Task: estimate the PET-OMat-S (machine-learned potential) result for a neutral Ir vacancy (site 2 of 3) in Ir₄La₂SbAs₃ (P4̄m2) (30-atom supercell, referenced to the pure elements).
Answer: E_form 0.32 eV

Q: What does r2SCAN give for a neutral Bi vacancy in BiLa₄As₂Te (P2/m) (32-atom supercell, referenced to the pure elements)?
A: The E_form is 3.24 eV.

Task: estimate the HSE06 result for a neutral Hg vacancy in HgNa₂Br₄ (Cmmm) (28-atom supercell, referenced to the pure elements) (remark: doubtful: it includes the strain energy of another functional's geometry).
Answer: E_form 3.93 eV

Task: estimate the HSE06 result for a neutral H interstitial defect in AuRh₂Mg₈ (P1̄) (33-atom supercell, referenced to the pure elements) (remark: doubtful: it includes the strain energy of another functional's geometry).
Answer: E_form -0.24 eV

Task: estimate the PET-OMAD-S (machine-learned potential) result for a neutral Hf vacancy (next to 4 Ge) in Hf₃Ge (P1) (Hf-rich case, periodic cell with 32 atoms).
Answer: E_form 3.11 eV

Task: estimate the r2SCAN result for a neutral H interstitial defect in FeZr (Pm3̄m) (Zr-rich case, periodic cell with 32 atoms) (remark: doubtful: the cells may be in different spin or electronic states, so their differences needn't come from the stated change).
Answer: E_form -1.17 eV

Task: estimate the r2SCAN result for a neutral Mn vacancy in manganese tetraboride (MnB₄) (Pnnm) (manganese-rich environment).
Answer: E_form 3.31 eV

Task: estimate the r2SCAN result for neutral interstitial Mn in MnTiSc₂Si₂ (P4̄m2) (24-atom supercell, referenced to the pure elements) (remark: doubtful).
Answer: E_form 2.07 eV

Task: estimate the MACE-MPA-0+D3(BJ) (machine-learned potential) result for a neutral Zn vacancy (site 2 of 2) in a sheet of In₂Zn₂S₅ (36-atom supercell, referenced to the pure elements).
Answer: E_form 0.96 eV

Q: What does PET-MAD-S 1.6 (machine-learned potential) give for a neutral Cu vacancy in Cu₂ZrCa (P4/mmm) (32-atom supercell, referenced to the pure elements)?
A: The E_form is 0.93 eV.

Q: What does r2SCAN give for a neutral Ir vacancy in Ba2Ir3O9 (I23) (Ir-rich)?
A: The E_form is 3.76 eV.

Q: What does HSE06 give for a neutral Ag interstitial in NaAgC2 (P4/mmm) (32-atom cell, from the pure elements) (remark: doubtful: it includes the strain energy of another functional's geometry)?
A: The E_form is 1.61 eV.

Q: What does r2SCAN give for a neutral Ca vacancy in perovskite NbCaO₃ (calcium-rich environment)?
A: The E_form is 2.01 eV.

Q: What does SOGGA give for a neutral Pt-on-Au antisite (site 1 of 2) in YPtAu2 (I-4m2) (36-atom cell, from the pure elements) (remark: doubtful: it includes the strain energy of another functional's geometry)?
A: The E_form is -0.37 eV.

Q: What does LDA give for a neutral O vacancy (3-fold site) in CuSO₃ (C2/m) (30-atom supercell, referenced to the pure elements) (remark: doubtful: it includes the strain energy of another functional's geometry)?
A: The E_form is 3.09 eV.

Task: estimate the TM result for neutral interstitial Sb in Al₃GaInSb₅ (Imm2) (50-atom supercell, referenced to the pure elements) (remark: doubtful: it includes the strain energy of another functional's geometry).
Answer: E_form 2.63 eV

Q: What does PET-OMat-S (machine-learned potential) give for a neutral Al vacancy in AlRu₂Ta₃ (P4/mmm) (24-atom supercell, referenced to the pure elements)?
A: The E_form is 2.76 eV.

Task: estimate the SevenNet-l3i5 (machine-learned potential) result for a neutral Ru antisite on the Pt site in Pt₂Ru (I4/mmm) (Ru-rich case, periodic cell with 27 atoms).
Answer: E_form 0.10 eV

Task: estimate the PBEsol+D3(BJ)-ATM result for a neutral C vacancy (site 3 of 5) in Si₈C₇Ge (Pmm2) (32-atom supercell, referenced to the pure elements) (remark: doubtful).
Answer: E_form 1.95 eV

Q: What does r2SCAN+rVV10 give for a neutral Te vacancy in WTe4O5F20 (P-1) (Te-rich)?
A: The E_form is 11.58 eV.

Task: estimate the r2SCAN result for a neutral Se vacancy in Mo₃Na₂Se₄ (P1̄) (selenium-rich environment).
Answer: E_form 2.15 eV

Q: What does PET-OMat-S (machine-learned potential) give for a neutral Hf vacancy (next to 6 Te) in TaHf₂Se₃Te₃ (P3m1) (36-atom supercell, referenced to the pure elements) (remark: doubtful: it includes the strain energy of another functional's geometry)?
A: The E_form is 3.78 eV.

Task: estimate the PBEsol result for a neutral Pd vacancy (8-fold site) in Cu₂AgPd₃ (P4/mmm) (24-atom supercell, referenced to the pure elements).
Answer: E_form 1.35 eV

Task: estimate the r2SCAN+D3(BJ)-ATM result for neutral interstitial Sn in SnZrS₄ (C2/m) (36-atom supercell, referenced to the pure elements).
Answer: E_form 0.87 eV